First-principles data

According to r2SCAN meta-GGA, orthorhombic CaAu₄In intermetallic in Cmmm has a Ca 3d PDOS at EF (states/eV/Ca atom) of 0.35, an Au 5d PDOS at EF (states/eV/Au atom) of 0.057, an In 5s PDOS at EF (states/eV/In atom) of 0.16 and an In 5p PDOS at EF (states/eV/In atom) of 0.32.

According to r2SCAN meta-GGA, cubic V₂MnCo₃Ga₂ intermetallic in Pn3̄m has a V 3d PDOS at EF (states/eV/V atom) of 0.47, a Mn 3d PDOS at EF (states/eV/Mn atom) of 0.47, a Co 3d PDOS at EF (states/eV/Co atom) of 0.18, a Ga 4s PDOS at EF (states/eV/Ga atom) of 0.004 and a Ga 4p PDOS at EF (states/eV/Ga atom) of 0.059.